strontium antimonide (Sr2Sb) (I4/mmm) by r²SCAN+rVV10 → density 4.42 g/cm³, energy above the lowest-energy combination of other phases 31 meV per atom, cohesive energy of the solid 3.27 eV/atom, N(EF) 0.27 per eV per atom
BiIO6 (R-3) by r²SCAN+rVV10 → density 7.29 g/cm³, cohesive energy of the solid 3.11 eV/atom
thallium scandium tantalum oxide (Tl2ScTa3O10) (Cm) by r²SCAN → density 7.77 g/cm³, cohesive energy of the solid 6.57 eV/atom
W2Mn3B5 (Amm2) by r²SCAN → density 10.38 g/cm³, cohesive energy of the solid 6.09 eV/atom, N(EF) 0.281 per eV per atom
FeF2 (Pbca) by GGA-PBE → density 4.47 g/cm³, energy above the lowest-energy combination of other phases 96 meV per atom, cohesive energy of the solid 4.27 eV/atom [experiment: FeF2 (P42/mnm): cohesive energy 4.29 eV per atom (heats of formation); FeF2 (rutile, P42/mnm): density 4.28 g/cm³]
L12 LaPd3 (Pm-3m) by r²SCAN+rVV10 → density 10.43 g/cm³, energy above the lowest-energy combination of other phases -70 meV per atom, cohesive energy of the solid 5.21 eV/atom, N(EF) 0.23 per eV per atom
hafnium zirconium carbide (Hf5Zr4C) (P-3m1) by r²SCAN → density 10.00 g/cm³, cohesive energy of the solid 6.38 eV/atom, N(EF) 1.14 per eV per atom
molybdenum technetium silicide (MoTc2Si) (Fm-3m) by r²SCAN → density 9.55 g/cm³, energy above the lowest-energy combination of other phases 15 meV per atom, cohesive energy of the solid 6.01 eV/atom, N(EF) 0.45 per eV per atom
Sr2Pb intermetallic (Pnma) by r²SCAN → density 5.41 g/cm³, energy above the lowest-energy combination of other phases -77 meV per atom, cohesive energy of the solid 2.85 eV/atom
F4Gd3N2Na (C2/m) by GGA-PBE → density 6.69 g/cm³, cohesive energy of the solid 5.43 eV/atom
potassium chromium fluoride (KCr2F6) (Cmcm) by r²SCAN → density 3.50 g/cm³, energy above the lowest-energy combination of other phases 87 meV per atom, cohesive energy of the solid 4.39 eV/atom
H2NSc2 (P-3m1) by r²SCAN → density 3.58 g/cm³, energy above the lowest-energy combination of other phases 5 meV per atom, cohesive energy of the solid 4.82 eV/atom, N(EF) 0.30 per eV per atom
Ni2TiAl intermetallic (P6_3/mmc) by r²SCAN → density 6.11 g/cm³, cohesive energy of the solid 4.96 eV/atom, N(EF) 0.69 per eV per atom [experiment: Ni2TiAl (DO3, Fm-3m): density 6.38 g/cm³]
Er2Yb3Mg4 intermetallic (I4mm) by GGA-PBE → density 6.09 g/cm³, energy above the lowest-energy combination of other phases 16 meV per atom, N(EF) 1.24 per eV per atom
GdPtIn2 intermetallic (Cmcm) by r²SCAN → density 10.85 g/cm³, energy above the lowest-energy combination of other phases 0 meV per atom, cohesive energy of the solid 4.48 eV/atom, N(EF) 0.40 per eV per atom
Tl2RaO4 (Fd-3m) by r²SCAN → density 9.14 g/cm³, energy above the lowest-energy combination of other phases 57 meV per atom, cohesive energy of the solid 3.74 eV/atom
bismuth copper sulfide (BiCuS2) (Cmc2_1) by r²SCAN+rVV10 → density 6.38 g/cm³, energy above the lowest-energy combination of other phases 20 meV per atom, cohesive energy of the solid 3.56 eV/atom [experiment: BiCuS2 (emplectite, Pnma): density 6.38 g/cm³ (298 K, specific gravity)]
Br2MgO6 (P2_1/c) by r²SCAN → density 3.52 g/cm³, energy above the lowest-energy combination of other phases 131 meV per atom, cohesive energy of the solid 2.92 eV/atom
Rb2Be2Si2O7 (Pnn2) by r²SCAN → density 3.11 g/cm³, energy above the lowest-energy combination of other phases -1 meV per atom, cohesive energy of the solid 5.76 eV/atom [experiment: density 3.2 g/cm³ (single crystal)]
rubidium palladium arsenide (RbPd4As2) (R-3m) by r²SCAN → density 7.50 g/cm³, cohesive energy of the solid 3.67 eV/atom, N(EF) 0.56 per eV per atom
molybdenum silicide (Mo3Si4) (I4/mmm) by r²SCAN+rVV10 → density 6.97 g/cm³, cohesive energy of the solid 5.54 eV/atom, N(EF) 0.623 per eV per atom
Tl2AuBr3 (R-3) by r²SCAN+rVV10 → density 8.06 g/cm³, energy above the lowest-energy combination of other phases 81 meV per atom, cohesive energy of the solid 2.77 eV/atom
half-Heusler BiLuNi (F-43m) by r²SCAN → density 11.47 g/cm³, cohesive energy of the solid 4.45 eV/atom
calcium chromium fluoride (CaCrF4) (I4/mcm) by r²SCAN → density 3.59 g/cm³, energy above the lowest-energy combination of other phases 3 meV per atom, cohesive energy of the solid 5.01 eV/atom
Ra2BiAcO6 (Fm-3m) by r²SCAN+rVV10 → density 8.97 g/cm³, energy above the lowest-energy combination of other phases 16 meV per atom, cohesive energy of the solid 5.25 eV/atom
C3MnN3Na (R-3) by r²SCAN → density 2.23 g/cm³, energy above the lowest-energy combination of other phases 196 meV per atom, cohesive energy of the solid 5.33 eV/atom
Mn3NiSb2 (P4/nmm) by r²SCAN → density 7.23 g/cm³, energy above the lowest-energy combination of other phases 63 meV per atom, cohesive energy of the solid 3.45 eV/atom, N(EF) 0.40 per eV per atom
HN2P (C2) by r²SCAN → density 1.81 g/cm³, energy above the lowest-energy combination of other phases 110 meV per atom, cohesive energy of the solid 4.19 eV/atom
Lu2NbRu2Os intermetallic (P4/mmm) by r²SCAN → density 13.25 g/cm³, cohesive energy of the solid 6.40 eV/atom, N(EF) 0.318 per eV per atom
KrO4Pb2Th (P4/mmm) by r²SCAN+rVV10 → density 7.64 g/cm³, cohesive energy of the solid 5.20 eV/atom
ZnO (F-43m), +2.4% biaxial strain in the (001) plane by GGA-PBEsol → density 5.660 g/cm³, mean nearest-neighbor separation 1.981 Å, distance from zinc to the closest atom in its first coordination shell 1.981 Å, maximum distance from Zn to its first-shell neighbors 1.981 Å, strain perpendicular to the (001) plane -3.849 % [experiment: unstrained ZnO (phase not stated): density 5.68 g/cm³ (single crystal, hexagonal, class 6mm)]
Mn9Ga7Ge4 (P4mm) by r²SCAN → density 7.01 g/cm³, energy above the lowest-energy combination of other phases 50 meV per atom, cohesive energy of the solid 3.37 eV/atom, N(EF) 0.39 per eV per atom